First-principles data

According to DFT-PBE, MgNbO3 (space group Pm-3m) has a volume of the unit cell (5 atoms) of 63.65 Å³.
According to DFT-r2SCAN, Ti3In (space group Pm-3n) has a cell volume (8 atoms) of 143.3 Å³.
According to DFT-PBEsol, BaMgP2Sr (space group Cmc21) has a unit cell volume of 553.4 Å³, a number of atoms in the cell of 20 and a volume per atom of 27.67 Å³.
At the DFT-r2SCAN level, AlBBaO4 (space group P3) shows a unit-cell volume of 98.98 Å³ and a number of atoms in the cell of 7.
According to DFT-r2SCAN, HfNbNiSi3 (space group Amm2) has a conventional cell volume of 183.3 Å³ and a number of atoms in the cell of 12.
According to r2SCAN-L, CdMgO3Zn (space group P-3m1) has a volume of the unit cell (Z = 2) of 129.5 Å³.
According to PBE+D3(BJ), nickel(II) telluride (space group R-3m) has a unit cell volume (hexagonal axes) of 243.4 Å³ and a number of formula units Z of 6.
At the MACE-MPA-0 (machine-learned potential) level, GaIrRuV (space group F-43m) shows a cell volume V of 219.7 Å³ and a number of atoms in the cell of 16.
At the DFT-r2SCAN level, Na6RaO4 (space group P42/nmc) shows a cell volume (Z = 2) of 371.8 Å³ and a volume per atom of 16.90 Å³.
At the DFT-r2SCAN level, Ba2Pd (space group Pnma) shows a unit cell volume of 455.5 Å³ and a number of formula units Z of 4.
According to BEEF-vdW, Au2CuGeSr (space group Imm2) has a cell volume V (Z = 2) of 223.3 Å³.
According to DFT (LDA), Fe (space group Fm-3m) has a conventional cell volume (4 atoms) of 38.64 Å³.
At the MEAM (force field) level, Mn3Ni (space group P63/mmc) shows a unit cell volume (8 atoms) of 96.84 Å³ and a volume per atom of 12.11 Å³.
According to DFT-HSE06, Cs2O6RuSr (space group Fm-3m) has a volume of the conventional unit cell of 666.9 Å³, a number of atoms in the cell of 40 and a volume per atom of 16.67 Å³.
According to DFT-PBEsol, CsSe4TlY2 (space group P-6m2) has a unit cell volume (Z = 1) of 235.7 Å³.
At the RPBE level, cubic rubidium calcium fluoride shows a unit cell volume (5 atoms) of 98.00 Å³ and a volume per atom of 19.60 Å³.
According to MACE-MPA-0 (machine-learned potential), Ag6NbS8Sb (space group P-4m2) has a unit cell volume (Z = 1) of 512.1 Å³.
At the SevenNet-l3i5 (machine-learned potential) level, Al2GaN8Nb3 (space group Pm) shows a conventional cell volume (Z = 1) of 195.2 Å³.
According to DFT-r2SCAN, Ag3Mg4 (space group P63/m) has a volume of the unit cell (14 atoms) of 263.1 Å³ and a volume per atom of 18.79 Å³.
According to DFT-r2SCAN, rock-salt titanium carbide has a volume of the unit cell (8 atoms) of 81.06 Å³.
According to DFT-HSE06, AlB4Sb5 (space group R3m) has a unit-cell volume (hexagonal axes, 30 atoms) of 595.7 Å³.
At the DFT-r2SCAN level, Cu2Ga4Sr3 (space group C2/m) shows a volume of the conventional unit cell (Z = 2) of 441.0 Å³.
At the DFT-PBEsol level, Ca4O10V3 (space group I4/mmm) (remark: doubtful) shows a unit cell volume of 376.1 Å³, a number of formula units Z of 2 and a volume per atom of 11.06 Å³.
At the GFN1-xTB (tight binding) level, gallium phosphide (space group P63/mmc) shows a unit cell volume (4 atoms) of 75.53 Å³.
According to vdW-DF2, tin niobate (space group C2/c) has a volume of the unit cell (36 atoms) of 507.6 Å³ and a volume per atom of 14.10 Å³.
At the DFT-r2SCAN level, Th2Si(P2O7)3 (space group P21) shows a unit-cell volume (60 atoms) of 825.0 Å³.
At the SevenNet-l3i5 (machine-learned potential) level, ordered Ge0.2Si0.8C (space group R3m) shows a conventional cell volume (hexagonal axes) of 325.7 Å³, a number of atoms in the cell of 30 and a volume per atom of 10.86 Å³.
At the r2SCANh level, omega-tungsten diboride shows a unit-cell volume (12 atoms) of 109.0 Å³.
At the r2SCAN+rVV10 level, stannite copper cadmium germanium selenide (space group I-42m) shows a unit-cell volume (16 atoms) of 364.0 Å³.
According to MACE-MPA-0 (machine-learned potential), body-centered cubic vanadium has a volume of the conventional unit cell of 26.45 Å³ and a number of atoms in the cell of 2.
At the r2SCAN+rVV10 level, CuInZrTe4 (space group P3m1) shows a volume of the conventional unit cell (Z = 1) of 215.0 Å³ and a volume per atom of 30.71 Å³.
At the DFT-r2SCAN level, Ge3SiO8 (space group Cmmm) shows a unit cell volume of 214.6 Å³ and a number of formula units Z of 2.